Simulation summary

InGdPtGe2 (I-4m2) by HSE06 → conventional cell volume 201.5 Å³, number of atoms in the cell 10